Computed values

Zn₃HgMgS₅ in R3m by PW91 => cell volume (hexagonal axes) 670.1 Å³, number of atoms in the cell 30
C₁₀H₂I₂O₂S₂ in P2₁/c by r2SCAN+rVV10 => cell volume (36 atoms) 573.1 Å³
CuTbGe in P6₃mc by r2SCAN => cell volume 114.5 Å³, number of atoms in the cell 6
MoS₂ in C2/m by rVV10 => cell volume (Z = 4) 222.7 Å³
Ag2HgAuCl6 in P1 by r2SCAN+rVV10 => cell volume 245.6 Å³, number of formula units Z 1, volume per atom 24.56 Å³
In₃AuBa in I4mm by r2SCAN => cell volume (10 atoms) 279.0 Å³, volume per atom 27.90 Å³
Eu₂TlSe₃ in Immm by r2SCAN+rVV10 => cell volume 346.3 Å³, number of formula units Z 2
Be₁₆Zn₁₅CaSe₃₂ in I-4 by B3LYP => cell volume (Z = 2) 2675 Å³, volume per atom 20.90 Å³
SnMg₂SiN₄ in C2 by SevenNet-l3i5 (machine-learned potential) => cell volume 400.3 Å³, number of formula units Z 4
Ga5P2As2Sb in Imm2 by PET-OMAD-S (machine-learned potential) => cell volume (20 atoms) 453.4 Å³
monazite CePO₄ by r2SCANh => cell volume 300.7 Å³, number of formula units Z 4
NbLaRa₂O₆ in C2/m by r2SCAN => cell volume 335.2 Å³, number of atoms in the cell 20
LiZn₂O₃H in Cmc2₁ by r2SCAN+D4 => cell volume (28 atoms) 280.8 Å³
BiCu₃ in P6₃/mmc by PBEsol => cell volume 125.1 Å³, number of formula units Z 2
BaNi2Al in P6/mmm by r2SCAN => cell volume 92.04 Å³, number of formula units Z 1
PtMnSb in P4₂/mmc by PBEsol => cell volume (6 atoms) 119.5 Å³
Au₄Y₃LaGe₄ in C2/m by r2SCAN => cell volume 527.8 Å³, number of atoms in the cell 24
VLi₂SiO₅ in P4/nmm by r2SCAN+U => cell volume (18 atoms) 179.1 Å³
YSeO in Cmce by SevenNet-l3i5 (machine-learned potential) => cell volume (24 atoms) 442.5 Å³
AlRhCoTi in I-4m2 by MACE-MPA-0 (machine-learned potential) => cell volume (8 atoms) 107.6 Å³, volume per atom 13.45 Å³
Sr2Hf3O8 in C2/m by r2SCAN => cell volume (Z = 2) 393.9 Å³
Ga₃InCu in P2₁/m by PET-OMat-S (machine-learned potential) => cell volume (10 atoms) 187.9 Å³
PtNb₂ in I4/mcm by HSE12 => cell volume 209.5 Å³, number of atoms in the cell 12, volume per atom 17.46 Å³
ZrCrN₂ in P4/mmm by SevenNet-l3i5 (machine-learned potential) => cell volume 43.77 Å³, number of formula units Z 1, volume per atom 10.94 Å³